compound  symmetry  system  method  minimum optical phonon frequency ω_min at the Γ point (imaginary modes negative) [cm-1]
SrCaPtCu  F-43m, no. 216  using the SrCaPtAu cell parameters  DFT-r2SCAN  52.25